Calculations on TlNpVO6 in #5 with r²SCAN+U yield a net magnetization of 0.1 μB/atom.